Fe3ScO6 (Pna21) by r2SCAN+U → largest atomic magnetic moment 3.89 Bohr magnetons, saturation magnetization 0.00 T, energy advantage of parallel spin alignment over the best alternative arrangement -200 meV per magnetic atom
Ti3O4 (P1, No. 1) by r2SCAN+U → largest atomic magnetic moment 0.91 Bohr magnetons, saturation magnetization 0.00 T